Simulation summary

DFT-r2SCAN gives Lu15InZr16O56 (space group C2) a magnetic moment per formula unit of 0.00 μB.
DFT-PBEsol gives Sr2HfFeO6 (space group Fm-3m) (remark: other calculations of this phase find no net moment) a net moment per formula unit of 2.0 μB.
DFT-r2SCAN predicts that LaRuH5 (space group Immm) has a net magnetic moment of 0.00 μB per formula unit.
DFT-PBE predicts that orthorhombic LaCoO2Te (space group Pmm2, no. 25) (remark: another spin order may be lower) has a magnetic moment of 2.61 μB/formula unit.
PBE+U predicts that rhombohedral CaLa2FeO6 (space group R-3, no. 148) (remark: another spin order may be lower) has a total magnetic moment per formula unit of 4.0 μB.
r2SCAN+rVV10 predicts that orthorhombic Ag2FeSnSe4 (space group Pmn21, no. 31) has a net moment m per formula unit of 0.00 Bohr magnetons.
DFT-r2SCAN predicts that cubic Pb2SiN4 (space group Fd-3m, no. 227) has a net moment m per formula unit of 0.00 Bohr magnetons.
LAK predicts that monoclinic Ru4Co2CuNiAl4 (space group C2/m, no. 12) (remark: another spin order may be lower) has a net moment m per formula unit of 4.36 Bohr magnetons.
DFT-r2SCAN predicts that cubic LiV3Os4 (space group Im-3m, no. 229) has a net moment per formula unit of 0.00 μB.
DFT-PBEsol predicts that tetragonal LaPt3Cd4 (space group P4/mmm, no. 123) has a total magnetic moment of 0.00 μB/formula unit.
r2SCAN+rVV10 predicts that hexagonal LiRa2BiSe (space group P63/mmc, no. 194) has a net magnetic moment of 0.00 μB per formula unit.
DFT-r2SCAN gives orthorhombic LaYMg2Co4 (space group Pmm2, no. 25) a total magnetization of 6.15 μB per formula unit.
DFT-r2SCAN gives TlNbB2O6 (space group Pna21) a total magnetic moment of 0.00 μB/formula unit.
DFT-r2SCAN gives tetragonal TaV4C5 (space group I4/m, no. 87) a total spin moment of 0.00 μB/formula unit.
DFT-r2SCAN gives Ir5Si4 (space group R-3m) (remark: the magnetic order is undecided) a total magnetic moment per formula unit of 0.28 μB.
PBE0 gives monoclinic KSc(SO4)2 (space group C2, no. 5) a total magnetic moment of 0.00 μB per formula unit.